| compound | space group | system | method | remark | result | lab value |
|---|---|---|---|---|---|---|
| AlN | - | zinc substitutional on aluminum (Zn<sub>Al</sub>) | DD-RSH-CAM | further charges may be stable | donor level (+/0) above E<sub>v</sub> 0.67 eV; donor level (+/0) below E<sub>c</sub> 5.80 eV; acceptor level (0/-) above E<sub>v</sub> 1.56 eV; acceptor level (0/-) below E<sub>c</sub> 4.91 eV | AlN (wurtzite, P63mc): defect level above the valence band = 740 meV (film, for Zn, acceptor, photoluminescence) |
| GeOsS | P2<sub>1</sub>2<sub>1</sub>2<sub>1</sub> | - | HSE06 | - | theoretical VBM–CBM gap 1.21 eV | - |
| cubic ZnRh<sub>2</sub>O<sub>4</sub>(110)/orthorhombic LaInO<sub>3</sub>(001) heterojunction | - | - | r2SCAN+rVV10 with HSE06 band edges | - | valence band offset ΔE<sub>v</sub> (positive if lower in the substrate) 1.10 eV; conduction band offset ΔE<sub>c</sub> (positive if lower in the substrate) -0.31 eV | - |
| AlPSe<sub>3</sub>S | P1 | 300 K | r2SCAN+rVV10 | - | 50% thermal conductivity accumulation frequency at 100 nm grain size 51 cm-1; 90% thermal conductivity accumulation frequency at 100 nm grain size 139 cm-1 | - |
| LiVO(CO<sub>3</sub>) | P2<sub>1</sub>/c | - | r2SCAN+U | - | ΔH<sub>f</sub> -2.10 eV/atom | - |
| Pd<sub>2</sub>ZnSi | P2<sub>1</sub> | - | r²SCAN | - | volume per atom 14.1 A^3/atom | - |
| ZnHg<sub>3</sub>TeSe<sub>3</sub> | Cm | - | PET-OMat-S+D3(BJ) (machine-learned potential) | - | lowest zone-centre optic mode frequency (negative when imaginary) 11.68 cm-1 | - |
| AcSCl(011) surface | Pnma | - | r2SCAN+rVV10 | - | γ<sub>surf</sub> 0.68 J m⁻² | - |
| MnVTe4 | P2/m | - | HSE06 | - | theoretical VBM–CBM gap 0.00 eV | - |
| GaSiSe | R-3m | - | r2SCAN+rVV10 | - | vibrational contribution to the free energy at 50 K 41 meV/atom; vibrational contribution to the free energy at 100 K 37 meV/atom; vibrational contribution to the free energy at 200 K 21 meV/atom; vibrational contribution to the free energy at 298 K -5 meV/atom; vibrational contribution to the free energy at 600 K -126 meV/atom; vibrational contribution to the free energy at 1000 K -345 meV/atom | - |
| BaTa<sub>2</sub>O<sub>6</sub> | Pmma | electrons as charge carriers | HSE06 + SOC | - | peak relaxation-time-normalized power factor at room temperature 11 ×10¹⁰ W/(m K² s); peak relaxation-time-normalized power factor at 600 K 23 ×10¹⁰ W/(m K² s); peak relaxation-time-normalized power factor at 900 K 36 ×10¹⁰ W/(m K² s) | - |
| V<sub>4</sub>OF<sub>11</sub> | P1 | - | r2SCAN+U | - | elastic shear modulus 40.3 GPa; Young's modulus of elasticity 83.1 GPa; transverse contraction ratio 0.03; volumetric mass density 3.56 g cm⁻³; bulk modulus (K) 23.7 GPa; Ranganathan–Ostoja-Starzewski anisotropy index 3.6 | - |